DFT results

* HfSn2Se6 (R-3), Sb substituting for Se, 1 in 24: PET-OMat-S+D3(BJ) (machine-learned potential) substitution energy E_sub 1.2 eV